Calculated properties

- PbTi2O5 (lead titanium oxide) [#59]: r2SCAN cell volume 220.0 Å³, number of atoms in the cell 16
- Pb4Se5S [#12]: PBEsol unit cell volume 557.3 Å³, number of formula units Z 2, volume per atom 27.87 Å³
- Sr2TiSnO6 (strontium titanium tin oxide) [#123]: PBE volume of the unit cell (10 atoms) 130.7 Å³
- ScSeF [#59]: SevenNet-l3i5+D3(BJ) (machine-learned potential) conventional cell volume 117.3 Å³, number of formula units Z 2
- CsKSnTe2Se [P-1]: r2SCAN+rVV10 volume of the conventional unit cell 481.6 Å³, number of atoms in the cell 12
- ZrHf3O8 (zirconium hafnium oxide) [#65]: r2SCAN+rVV10 cell volume V 301.4 Å³, number of atoms in the cell 24
- CdPbBi2 [P-6m2]: PBEsol volume of the unit cell 127.7 Å³, number of atoms in the cell 4
- Ba2CuNiO4 (barium copper nickel oxide) [#12]: PBEsol volume of the conventional unit cell (16 atoms) 247.8 Å³, volume per atom 15.49 Å³
- InAlNbTe5 (indium aluminum niobium telluride) [#2]: r2SCAN+rVV10 unit cell volume (Z = 8) 2119 Å³
- Cu3Al intermetallic [#123]: PBEsol unit-cell volume (Z = 1) 47.93 Å³, volume per atom 11.98 Å³
- Cs3Li3As2 (cesium lithium arsenide) [#166]: MACE-MPA-0 (machine-learned potential) unit-cell volume (hexagonal axes, 24 atoms) 833.5 Å³
- rocksalt cerium monoxide: SevenNet-0 (machine-learned potential) volume of the conventional unit cell (8 atoms) 123.7 Å³